First-principles data

| crystal | space group | system | theory | remark | barrier to splitting adsorbed N2 in r2SCAN [eV] | barrier to splitting gaseous N2 in r2SCAN [eV] | energy of N2's fragments side by side in r2SCAN [eV] | transition-state energy for splitting N2 in r2SCAN [eV] |
|---|---|---|---|---|---|---|---|---|
| Mn3Al5 | I4/mmm | (114) surface | r2SCAN | on (114), next to Al and Mn | 1.59 | 1.25 | -0.69 | 1.246 |